DFT results

r2SCAN predicts that La2RuPd3Ge4 (P-4m2, no. 115) has an unsigned quadrupole coupling constant (QCC) of Ru of 31.0 MHz and a Ru NQR frequency ν_NQR (highest line) of 9.29 MHz.
r2SCAN gives Ti2Co3Zn2 (R-3m, no. 166) an unsigned quadrupole coupling constant (QCC) of Zn of 9.29 MHz and a Zn NQR frequency ν_NQR (highest line) of 2.79 MHz.
r2SCAN gives CaIn2GaSn (Cmcm) an unsigned quadrupole coupling constant (QCC) of In of 118 MHz, an In NQR frequency ν_NQR (highest line) of 19.6 MHz, an EFG Vzz (Ga) of -4.24 ×10²¹ V/m², an asymmetry parameter of the electric field gradient at Ga of 0.21, an unsigned quadrupole coupling constant (QCC) of Ga of 17.5 MHz and a Ga NQR frequency ν_NQR (highest line) of 8.82 MHz.
r2SCAN predicts that SrPdZn2Ga (Imm2, no. 44) has an unsigned quadrupole coupling constant (QCC) of Pd of 105 MHz, a Pd NQR frequency ν_NQR (highest line) of 31.4 MHz, an EFG Vzz (Ga) of 2.16 ×10²¹ V/m², an asymmetry parameter of the electric field gradient at Ga of 0.16, an unsigned quadrupole coupling constant (QCC) of Ga of 8.94 MHz and a Ga NQR frequency ν_NQR (highest line) of 4.49 MHz.